Computed values

Formula; Space group; Theory; Result
Hf18C12Te5; P-62m; DFT-r2SCAN; unit cell volume (35 atoms) 559.6 Å³
NaSr3CrRu2ReO16; P-4m2; DFT-r2SCAN; "unit cell volume 386.4 Å³; number of formula units Z 1"
HfTiTa2O8; I4/mmm; MACE-MPA-0 (machine-learned potential); "unit cell volume 249.2 Å³; number of formula units Z 2"
clinokurchatovite (CaMgB2O5); -; DFT-r2SCAN; unit cell volume (Z = 8) 731.5 Å³
SnGeBi2Sb2Te8; P2; PET-OMat-S (machine-learned potential); "unit cell volume 492.9 Å³; number of formula units Z 1"
Al2Ge2O7; C2/c; DFT-PBEsol; unit cell volume (44 atoms) 508.2 Å³
Ca3InN; Pm-3m; SevenNet-l3i5 (machine-learned potential); unit cell volume (5 atoms) 121.3 Å³
ZrSe2; P63/mmc; PBE+D3(BJ); "unit cell volume 146.5 Å³; number of formula units Z 2"
HfTeSe; P3m1; r2SCAN+rVV10; "unit cell volume 84.27 Å³; number of atoms in the cell 3"
BaLa2In2Se7; Pbam; HSE06+D3; unit cell volume (24 atoms) 631.0 Å³
Na2Be(CO3)2; P-1; r2SCAN+rVV10; unit cell volume (Z = 2) 236.7 Å³
CsCo3O6; P63/mcm; DFT-r2SCAN; unit cell volume (20 atoms) 287.4 Å³
ordered Ga0.5Al0.5N; Cm; DFT-HSE06; unit cell volume (16 atoms) 173.9 Å³
ordered PbS0.2Te0.8; R-3m; DFT-r2SCAN; "unit cell volume (hexagonal axes, 30 atoms) 991.7 Å³; volume per atom 33.06 Å³"
Cs2TeBr4I2; I4/mmm; LAK; "unit cell volume (Z = 2) 733.8 Å³; volume per atom 40.77 Å³"
CsInTe2; I-4m2; DFT-HSE06; unit cell volume (8 atoms) 326.1 Å³
HfGe2O6; P42/mnm; DFT-PBE; unit cell volume (Z = 2) 194.4 Å³
U3W2Co9B4; P6/mmm; DFT-r2SCAN; "unit cell volume 217.4 Å³; number of formula units Z 1; volume per atom 12.08 Å³"
BaLa2ZnTe5; I4/mcm; SG4; "unit cell volume 1134 Å³; number of atoms in the cell 36; volume per atom 31.51 Å³"
InZr3N5; Cm; DFT-r2SCAN; "unit cell volume 252.2 Å³; number of atoms in the cell 18; volume per atom 14.01 Å³"
NbCl4; C2/m; r2SCAN+D4; unit cell volume (20 atoms) 500.8 Å³
In2HfSiO7; Cm; DFT-r2SCAN; unit cell volume (Z = 2) 297.6 Å³
MoPd2Ir; Cmcm; SOGGA11; unit cell volume (Z = 4) 237.8 Å³
In2GaAlSb4; P-4m2; PBE+D3(BJ); "unit cell volume 253.5 Å³; number of formula units Z 1"